r2SCAN+rVV10 predicts that cubic MgOSr3 (#221) has an on-site magnetic moment m_Mg of 0.08 Bohr magnetons.